Q: What does LDA (VWN) give for trigonal manganese disulfide (P-3m1) (remark: other calculations of this phase find no net moment)?
A: The total magnetic moment is 2.86 μB per formula unit.

Task: estimate the GGA-PBE result for triclinic Lu2Hf5O13 (P1).
Answer: total spin moment 0.00 μB per formula unit

Q: What does r²SCAN give for monoclinic Rb3NpF6 (P2_1/c)?
A: The magnetic moment is 4.0 μB/formula unit.

Q: What does r²SCAN give for orthorhombic Cs2CrTe2 (Ibam) (remark: the magnetic order is undecided)?
A: The magnetic moment is 4.0 μB/formula unit.

Q: What does r²SCAN give for trigonal KYMg4Se6 (P-3m1)?
A: The magnetic moment per formula unit is 0.00 μB.

Q: What does GGA-PBEsol give for orthorhombic V3Cu4 (Cmme)?
A: The net moment per formula unit is 0.00 μB.

Task: estimate the BLYP result for orthorhombic FeNi5Pd (Imm2) (remark: another spin order may be lower).
Answer: total spin moment 6.22 μB/formula unit

Q: What does r²SCAN give for tetragonal PtSnO4 (P-42_1m)?
A: The total spin moment is 0.00 μB/formula unit.

Q: What does r²SCAN give for Mn2Pt9Ag (P4/mmm)?
A: The total magnetic moment is 0.00 μB/formula unit.

Task: estimate the r²SCAN result for GdAg8CuHg14Ga8S32 (P1) (remark: the magnetic order is undecided).
Answer: total magnetic moment 7.00 μB per formula unit

Q: What does r2SCAN+rVV10 give for trigonal Pb2SeBr2 (P-3m1)?
A: The total spin moment per formula unit is 0.00 μB.

Q: What does HSE give for HfCrPt4 (Pmmm) (remark: not the ground state)?
A: The magnetic moment is 3.24 μB/formula unit.

Task: estimate the vdW-DF-cx result for tetragonal Mn2NiZn3 (P4/mmm) (remark: another spin order may be lower).
Answer: total magnetic moment 5.58 μB per formula unit

Task: estimate the r²SCAN result for cubic ScCoH6 (Fm-3m).
Answer: net moment 0.00 μB/formula unit

Task: estimate the LDA (VWN) result for tetragonal FeIrNi (I4mm) (remark: another spin order may be lower).
Answer: total spin moment 2.42 μB/formula unit

Task: estimate the GGA-PBE result for tetragonal NdRu2Si2 (I4/mmm) (remark: 4f moments left out).
Answer: total magnetic moment 0.00 μB per formula unit

Task: estimate the r2SCAN+rVV10 result for monoclinic TlOsBr6 (C2/c).
Answer: total magnetic moment 0.00 μB per formula unit

Q: What does SCAN give for orthorhombic Be37Si5P26 (C222)?
A: The total magnetic moment is 0.00 μB per formula unit.

Q: What does r2SCAN+rVV10 give for orthorhombic CrSn2TaO8 (Immm) (remark: another spin order may be lower)?
A: The magnetic moment is 3.0 μB per formula unit.

Q: What does r²SCAN give for orthorhombic Gd3O4Cl (Cmcm)?
A: The total spin moment is 0.00 μB/formula unit.

Task: estimate the r²SCAN result for monoclinic HgGaO2 (C2/m).
Answer: magnetic moment per formula unit 0.00 μB

Task: estimate the PBEsol+SOC result for hexagonal Sr2CoAuP2 (P-6m2) (remark: doubtful; another spin order may be lower).
Answer: magnetic moment 1.18 μB/formula unit

Task: estimate the r²SCAN result for triclinic Mn7CoBi4Sb4 (P-1).
Answer: net magnetic moment per f.u. 28.01 μ_B

Task: estimate the GGA-PBEsol result for Cu2CdSiO4 (P-3m1).
Answer: magnetic moment 0.00 μB per formula unit

Task: estimate the HSE03 result for monoclinic SbFeO2F2 (C2/c).
Answer: magnetic moment 0.00 μB/formula unit

Q: What does r²SCAN give for cubic Dy2RhAg (Fm-3m) (remark: 4f moments left out)?
A: The net magnetic moment is 0.00 μB per formula unit.

Q: What does r²SCAN give for Ca3Zn2O5 (Cmc21)?
A: The total magnetic moment is 0.00 μB per formula unit.

Q: What does r²SCAN give for hexagonal MgFe6As4 (P-6m2)?
A: The total spin moment is 0.09 μB per formula unit.

Q: What does r²SCAN give for MnPtGe (P42/mmc) (remark: another spin order may be lower)?
A: The magnetic moment is 4.4 μB per formula unit.

Task: estimate the r2SCAN+U result for low-temperature NaTiSi2O6 pyroxene.
Answer: magnetic moment per formula unit 0.00 μB

Task: estimate the rev-vdW-DF2 result for trigonal PbAc2I2 (P-3m1).
Answer: net magnetic moment 0.00 μB per formula unit

Q: What does r2SCAN+rVV10 give for monoclinic Ba2(PO4)I (P2_1/c)?
A: The total spin moment per formula unit is 0.00 μB.